Simulation summary

With PBE, we obtain for WAl₂ in Cmmm a conventional cell volume of 183.8 Å³ and a number of formula units Z of 4. Calculations on Ce2ZnAs4 in Cmm2 with r2SCAN+rVV10 yield a conventional cell volume (Z = 4) of 631.1 Å³. With r2SCAN, we obtain for Y₂MgPd₉ in P4/mmm a conventional cell volume of 198.5 Å³ and a number of atoms in the cell of 12. With LDA, we obtain for Bi2O2Se in I4/mmm a conventional cell volume (10 atoms) of 181.3 Å³. Calculations on Cs4Ca2Te3S in Cm with HSE12 yield a conventional cell volume of 951.2 Å³ and a number of formula units Z of 2. With HISS, we obtain for Nb₂WB₆ in R3̄m a conventional cell volume (hexagonal axes) of 239.8 Å³, a number of formula units Z of 3 and a volume per atom of 8.883 Å³. Calculations on Pd20ZnCd3 in I4/mmm with PBEsol yield a conventional cell volume of 718.1 Å³ and a number of formula units Z of 2. With optB88-vdW, we obtain for L21 Ni₂VGa a conventional cell volume (Z = 4) of 194.6 Å³.